Simulation summary

Task: estimate the r2SCAN result for a (100) slab of cubic Li₂PtSb (F4̄3m) (LiPt termination above LiSb).
Answer: electron work function 3.33 eV

Task: estimate the r2SCAN result for a (011) slab of orthorhombic LaNi₂Al₅ (Immm) (half a layer of La termination above Al).
Answer: electron work function 3.24 eV

Q: What does r2SCAN give for a (100) slab of tetragonal SrCdGa₃ (I4̄m2)?
A: The electron work function is 3.72 eV.

Q: What does r2SCAN give for a (110) slab of L12 Pt₃Sn (2 Pt termination above PtSn)?
A: The electron work function is 4.89 eV.

Task: estimate the r²SCAN+rVV10 result for a (001) slab of monoclinic SrSbAs (P2₁/m) (Sb termination above Sb).
Answer: electron work function 5.12 eV

Q: What does r²SCAN+D3(BJ)-ATM+SOC give for a (100) slab of tetragonal LaTi₂Rh₂ (I4/mmm) (film 4.3 angstroms in thickness)?
A: The electron work function is 3.58 eV.

Task: estimate the r2SCAN result for the (112) surface of BaAg2GaSn (Imm2) (ending in half a plane of Ga over Ag).
Answer: electron work function 3.69 eV

Q: What does AM05 give for a (100) slab of beta-molybdenum monoboride (film 4.7 angstroms in thickness)?
A: The electron work function is 4.00 eV.

Q: What does PBEsol give for the (10-10) surface of Nb2NiAl3 (P63/mmc) (4.4 Å film)?
A: The electron work function is 4.16 eV.

Q: What does r2SCAN give for a (001) slab of monoclinic LiSn₄Se₈ (C2/m)?
A: The electron work function is 4.34 eV.

Q: What does r²SCAN+rVV10 give for a (114) slab of orthorhombic Ba₂PdHO₂ (Immm)?
A: The electron work function is 3.51 eV.

Task: estimate the optB88-vdW result for the (11-20) surface of AgInSn (R3m) (5.0 Å film).
Answer: electron work function 4.20 eV

Q: What does r2SCAN give for a (010) slab of orthorhombic Ti₃Ru (Immm)?
A: The electron work function is 4.49 eV.

Task: estimate the r2SCAN result for a (101) slab of tetragonal AgCu₂SbSe₄ (I4̄2m) (Ag termination above Se).
Answer: electron work function 4.39 eV

Q: What does r2SCAN give for a (102) slab of tetragonal Y₂RuZn (P4/mmm) (Y termination above RuZn)?
A: The electron work function is 3.25 eV.

Task: estimate the HSE06 result for the (110) surface of Ba4SrAu5 (P4/mmm) (5.5 Å film).
Answer: electron work function 2.15 eV

Task: estimate the PBEsol result for a (210) slab of cubic LiZnGe (F4̄3m).
Answer: electron work function 3.82 eV

Q: What does r²SCAN+D4 give for a (0001) slab of rhombohedral La₄Ir₂Te (R3̄m)?
A: The electron work function is 2.52 eV.

Q: What does PBEsol give for the (110) surface of SrCa5Zn4 (P4/mmm) (10.4 Å film)?
A: The electron work function is 2.96 eV.

Q: What does r2SCAN give for a (001) slab of tetragonal BaZn₂Al₂ (I4/mmm) (Zn termination above 2 Al)?
A: The electron work function is 4.18 eV.

Q: What does PBEsol give for a (101̄0) slab of hexagonal MgLaPd (P6̄2m) (film 19.8 angstroms in thickness)?
A: The electron work function is 2.82 eV.

Task: estimate the r2SCAN result for the (110) surface of Mn4Co3Ni (P4/mmm) (4.0 Å film).
Answer: electron work function 3.88 eV

Q: What does PBEsol give for a (101̄0) slab of hexagonal CrIr₂ (P6̄2m) (film 6.2 angstroms in thickness)?
A: The electron work function is 5.08 eV.

Q: What does r2SCAN give for a (100) slab of tetragonal IrAu₈ (I4/mmm)?
A: The electron work function is 5.05 eV.